First-principles data

crystal	symmetry	case	theory	result
InSbP2O8	C2/m, no. 12	-	HSE06+BSE	median energy of the optical transitions 7.341 eV
CaSn2S3	P-3m1, no. 164	-	DFT (LDA)	median energy of the optical transitions 3.232 eV
palmierite-type barium orthovanadate	-	-1% uniaxial strain parallel to [1-100]	DFT-r2SCAN	median energy of the optical transitions 7.996 eV; energy relative to the unstrained cell 0.511 meV/atom; uniaxial stress, positive in tension -0.836 GPa
Na6AsPS8	Pm	-	DFT-HSE06	median energy of the optical transitions 8.284 eV; energy of mixing from Na3AsS4 and Na3PS4 in the Pmn21 structure 0.363 meV/atom
1T-tin(IV) selenide	P-3m1, no. 164	-	rVV10	median energy of the optical transitions 2.463 eV
Al3BNP3	Cm, no. 8	+1% (010) biaxial strain	DFT-r2SCAN	median energy of the optical transitions 5.326 eV; energy relative to the unstrained cell 2.457 meV/atom; mean in-plane stress, positive in tension 2.566 GPa
SiNH6F	R3m, no. 160	pressurized to 1 GPa	r2SCAN+D3(BJ)	median energy of the optical transitions 10.84 eV
HfGeO4	Cmmm	-3.6% biaxial strain in the (100) plane	rev-vdW-DF2	median energy of the optical transitions 9.367 eV; energy relative to the unstrained cell 52.91 meV/atom; mean in-plane stress, positive in tension -22.39 GPa
CuHg2AlTe4	Pmn21	-1% uniaxial strain along [100]	DFT-PBEsol	median energy of the optical transitions 3.166 eV; energy relative to the unstrained cell 0.506 meV/atom; uniaxial stress, positive in tension -0.512 GPa
CuBSeS	I2_12_12_1, no. 24	m/n superlattice, m = 1, n = 1	evGW0@PBEsol	median energy of the optical transitions 6.008 eV